DFT results

| Crystal | Symmetry | experimental value | Method | Curie Weiss temperature [K] |
|---|---|---|---|---|
| V3Ge | P4/mmm | - | DFT-r2SCAN | 326 |
| Na2GaMoF8 | No. 65 | - | r²SCAN+U | 0.44 |
| (NH4)2Ni(H2P2O7)2·2H2O | No. 2 | - | r²SCAN+U+rVV10 | -0.25 |
| Li4Mn3Cr(PO4)4 | No. 6 | - | r²SCAN+U | -44 |
| V2PdPt9 | No. 123 | - | DFT-r2SCAN | 282 |
| VRuAs | Pnma | - | DFT-r2SCAN | -309 |
| Mn6O7F5 | No. 38 | - | r²SCAN+U | -97 |
| paramelaconite (Cu4O3) | - | - | DFT-r2SCAN | -107 |
| Ag2MoCl6 | No. 2 | - | r²SCAN+U+rVV10 | 9.5 |
| Ac2MgCoO6 | Fm-3m | - | r²SCAN+U | -8.5 |
| Tl2Cu2NiF6 | C2/m | - | r²SCAN+U | -14 |
| FeH2C8O8F12 | No. 2 | - | r²SCAN+U+rVV10 | 0.64 |
| C15H13Br2MnN3 | P-1 | - | r²SCAN+rVV10 | -28 |
| CaRuO4 | No. 2 | - | DFT-r2SCAN | -81 |
| Ti6IrZn | No. 200 | - | DFT-r2SCAN | 203 |
| ilmenite CoMnO3 | - | - | DFT-r2SCAN | -267 |
| Sc8RuZn2 | No. 12 | - | DFT-r2SCAN | 104 |
| CoGe2F6 | No. 15 | - | r²SCAN+U | 5.7 |
| V2OF7 | Cm | - | r²SCAN+U+rVV10 | -0.76 |
| Al9CrO12(BO3)2 | P1 | - | r²SCAN+U | -1.8 |
| Cs2MnCl4 (dicesium manganese tetrachloride) | No. 11 | Cs2MnCl4 (alpha, orthorhombic, Pnma): Curie-Weiss temperature = -4 K | r²SCAN+U+rVV10 | -1.6 |
| K3Mo2Cl9 | P63/m | - | r²SCAN+U+rVV10 | -391 |
| FeNb2O6 (ferrous niobate) | No. 60 | - | r²SCAN+U | 3.2 |
| SrZnPdF6 | No. 149 | - | DFT-r2SCAN | -1.0 |